r2SCAN + spin-orbit coupling run on tetragonal Ag2 Be1 S4 Sn1 [I4̄2m] (remark: The undoped crystal's own electrons and holes change the coefficient by 10 μV/K or more up to 10¹⁹ per cm³ at 900 K, and the second set's often at heavier doping and lower temperature too. Those values, of which some even have their sign reversed, hang on the gap, and on giving electrons and holes the same relaxation time. r2SCAN usually makes a gap too narrow. HSE06 gives these bands a gap of 1.45 eV) finished: undoped Seebeck coefficient (a, 600 K) = -473 μV/K, undoped Seebeck coefficient (a, 900 K) = -334 μV/K, undoped Seebeck coefficient (c, 600 K) = -267 μV/K, undoped Seebeck coefficient (c, 900 K) = -193 μV/K
HSE06 + spin-orbit coupling run on tetragonal Al1 Ge1 La1 [I4₁md] finished: undoped Seebeck coefficient (300 K) = -9 μV/K, undoped Seebeck coefficient (600 K) = 4 μV/K, undoped Seebeck coefficient (900 K) = 6 μV/K
r2SCAN + spin-orbit coupling run on rhombohedral As3 In1 Zn4 [R3̄m] (remark: The undoped crystal's own electrons and holes change the coefficient by 10 μV/K or more up to 10²¹ per cm³ at 300 K, up to 10²¹ at 600 K and up to 10²¹ at 900 K, and the second set's often at heavier doping and lower temperature too. Those values, of which some even have their sign reversed, hang on the overlap, and on giving electrons and holes the same relaxation time. r2SCAN can close a real gap. HSE06 gives these bands no gap) finished: undoped Seebeck coefficient (300 K) = -6 μV/K, undoped Seebeck coefficient (600 K) = -12 μV/K, undoped Seebeck coefficient (900 K) = -17 μV/K
HSE06 + spin-orbit coupling run on 1T-TiS₂ [P3̄m1] finished: undoped Seebeck coefficient (300 K) = 372 μV/K, undoped Seebeck coefficient (600 K) = 179 μV/K, undoped Seebeck coefficient (900 K) = 116 μV/K
r2SCAN + spin-orbit coupling run on rhombohedral ordered GeTe₀.₈₇₅Se₀.₁₂₅ [R3m] (remark: The undoped crystal's own electrons and holes change the coefficient by 10 μV/K or more up to 10¹⁸ per cm³ at 600 K and up to 10¹⁹ at 900 K, and the second set's often at heavier doping and lower temperature too. Those values hang on the gap, and on giving electrons and holes the same relaxation time. r2SCAN usually makes a gap too narrow. HSE06 gives these bands a gap of 0.52 eV) finished: undoped Seebeck coefficient (300 K) = 70 μV/K, undoped Seebeck coefficient (600 K) = 119 μV/K, undoped Seebeck coefficient (900 K) = 100 μV/K
HSE06 + spin-orbit coupling run on grumiplucite (Bi₂HgS₄) finished: undoped Seebeck coefficient (900 K) = -417 μV/K
r2SCAN + spin-orbit coupling run on rhombohedral Cs1 Nd1 Te2 [R3̄m] finished: undoped Seebeck coefficient (600 K) = -74 μV/K, undoped Seebeck coefficient (900 K) = -148 μV/K
r2SCAN + spin-orbit coupling run on orthorhombic O4 Sn1 Zn2 [Cmmm] (remark: The undoped crystal's own electrons and holes change the coefficient by 10 μV/K or more up to 10¹⁸ per cm³ at 900 K, and the second set's often at heavier doping and lower temperature too. Those values hang on the gap, and on giving electrons and holes the same relaxation time. r2SCAN usually makes a gap too narrow. HSE06 gives these bands a gap of 2.49 eV) finished: undoped Seebeck coefficient (a, 900 K) = -376 μV/K, undoped Seebeck coefficient (b, 900 K) = -722 μV/K, undoped Seebeck coefficient (c, 900 K) = -708 μV/K